First-principles data

the Sc-Co-Pd-Sn compound ScCoPdSn in P4/nmm (double counting: fixed, bands: r2scan, kelvin: 600) was studied in r2SCAN+DMFT at 600 K with a fixed double counting, paramagnetic, where its paramagnetic DMFT band gap equals 0.0 eV, its maximum persistent local magnetic moment along one axis in the paramagnetic state (DMFT) equals 0.56 μ_B and its largest DMFT instantaneous local moment m_inst along the spin quantisation axis equals 1.42 μ_B.